| Compound | Symmetry | Functional | Remark | Result |
|---|---|---|---|---|
| rock salt zirconium mononitride | - | PET-OMat-S (machine-learned potential) | - | unit cell volume 97.08 Å³; number of formula units Z 4 |
| ZnRh2SiS6 | P41212 | r2SCAN+rVV10 | - | unit cell volume (Z = 8) 1414 Å³; volume per atom 17.67 Å³ |
| BaPb3Dy2Ta2O12 | P21 | DFT-r2SCAN | - | cell volume V 591.2 Å³; number of atoms in the cell 40 |
| Cd2LiGe | F-43m | DFT-PBEsol | - | unit-cell volume (Z = 4) 304.5 Å³ |
| Cd6InSb | I4/mmm | OFR2 | - | volume of the conventional unit cell 373.0 Å³; number of formula units Z 2 |
| Sr2CaReS6 | I4/m | PET-OMat-S (machine-learned potential) | - | conventional cell volume 476.4 Å³; number of atoms in the cell 20 |
| La6YTh | Fm-3m | DFT-PBEsol | - | conventional cell volume 1058 Å³; number of formula units Z 4 |
| LaAuO2 | P63/mmc | DFT-HSE06 | - | conventional cell volume (Z = 2) 154.6 Å³ |
| Zr6Si2Al | P-62m | SCAN | - | unit cell volume 182.0 Å³; number of atoms in the cell 9 |
| Ca3SiSe5 | R-3m | DFT-r2SCAN | - | unit-cell volume (hexagonal axes, Z = 12) 2944 Å³; volume per atom 27.26 Å³ |
| NbW3S7Se | P3m1 | rev-vdW-DF2 | - | volume of the unit cell 222.9 Å³; number of atoms in the cell 12 |
| Cu4ZnHgSi2Se8 | C2 | DFT-PBE | - | cell volume V (32 atoms) 725.2 Å³ |
| Pd3Pt3Si2 | Pmmm | DFT-PBEsol | - | cell volume (Z = 1) 113.1 Å³ |
| PdPt3SiGe3 | Pm | SevenNet-0 (machine-learned potential) | - | cell volume 131.6 Å³; number of formula units Z 1; volume per atom 16.45 Å³ |
| B11 ZrAg | P4/nmm | MACE-MPA-0 (machine-learned potential) | doubtful: it relaxed to a cell whose proportions differ from the given one's by over 8% | unit cell volume 80.39 Å³; number of atoms in the cell 4 |
| CdZn3O4 | I-42m | DFT-PBEsol | - | volume of the conventional unit cell 203.4 Å³; number of formula units Z 2; volume per atom 12.71 Å³ |
| LaAl6 | Pm-3m | MACE-MPA-0 (machine-learned potential) | - | unit cell volume 219.7 Å³; number of formula units Z 1 |
| PbZn3S3Te | P3m1 | DFT-r2SCAN | - | volume of the unit cell (8 atoms) 200.6 Å³; volume per atom 25.07 Å³ |
| Zr2PdNi | P4/mmm | DFT-PBEsol | - | volume of the conventional unit cell 67.90 Å³; number of formula units Z 1; volume per atom 16.97 Å³ |
| Mg2Zn2S3Se | P4/mmm | AM05 | - | unit cell volume 142.1 Å³; number of formula units Z 1; volume per atom 17.76 Å³ |
| Lu2IrCoC2 | Pmmm | DFT-PBEsol | - | unit cell volume 86.82 Å³; number of formula units Z 1; volume per atom 14.47 Å³ |
| BaHOBr | P63mc | PET-OMAD-S (machine-learned potential) | - | conventional cell volume 185.5 Å³; number of formula units Z 2 |
| indium(III) antimonide | P63/mmc | DFT-PBE | - | volume of the unit cell 117.4 Å³; number of atoms in the cell 4 |
| Li2Al2CrO5 | C2/m | r2SCAN+U | - | cell volume V 712.8 Å³; number of atoms in the cell 80; volume per atom 8.910 Å³ |